Simulation summary

tetragonal Pd5ZnBi [P4/mmm, No. 123]
functional: r²SCAN
unit-cell volume (Z = 1): 119.9 Å³

rhombohedral Sr3CaSnO6 [R-3c, No. 167]
functional: r²SCAN
unit-cell volume (hexagonal axes, Z = 6): 986.0 Å³
volume per atom: 14.94 Å³

rhombohedral ZnInAsTe [R3m, No. 160]
functional: r2SCAN+rVV10
unit-cell volume (hexagonal axes, Z = 3): 338.9 Å³

Ru [Fm-3m]
functional: GFN1-xTB (tight binding)
unit-cell volume (4 atoms): 56.22 Å³

K4SnGeSe2Te2 [Pm]
functional: GGA-PBEsol
unit-cell volume: 366.2 Å³
number of atoms in the cell: 10

orthorhombic PtNiRuSi6 [Imm2, No. 44]
functional: PET-OMat-S (machine-learned potential)
unit-cell volume (Z = 2): 268.3 Å³

tetragonal Fe47NiGe16 [I4/mmm, No. 139]
functional: r²SCAN
unit-cell volume: 1572 Å³
number of atoms in the cell: 128

monoclinic AgSbO3 [C2/m, No. 12]
functional: LDA
unit-cell volume (Z = 4): 268.0 Å³

Zr2MnVPt4 [Cmmm]
functional: GGA-PBEsol
remark: doubtful
unit-cell volume (Z = 2): 251.2 Å³

ScInN2 [Pmmn]
functional: GGA-PBE
unit-cell volume: 98.36 Å³
number of formula units Z: 2

CaMg2Si4As6 [P312]
functional: GGA-PBEsol
unit-cell volume: 286.0 Å³
number of atoms in the cell: 13
volume per atom: 22.00 Å³

TaNi4 [R-3m]
functional: GGA-PBEsol
unit-cell volume (hexagonal axes): 181.6 Å³
number of formula units Z: 3

SnGe [Pmma]
functional: LDA
unit-cell volume: 109.0 Å³
number of atoms in the cell: 4
volume per atom: 27.26 Å³

Gd3Y5O12 [P1]
functional: r²SCAN
unit-cell volume: 609.2 Å³
number of atoms in the cell: 40

inverse spinel NiGa2O4 [Imma, No. 74]
functional: HSE
unit-cell volume: 282.0 Å³
number of formula units Z: 4

rhombohedral InGaMgO4 [R3m, No. 160]
functional: SevenNet-l3i5+D3(BJ) (machine-learned potential)
unit-cell volume (hexagonal axes, 21 atoms): 248.5 Å³